Computed values

Crystal	Method	Shortest interatomic distance across the interface [Å]	Interface dipole potential [eV]
RbTmO2(10-14) with a Ru2B3(10-10) overlayer, lattice match 2	r2SCAN+rVV10	1.34	3.26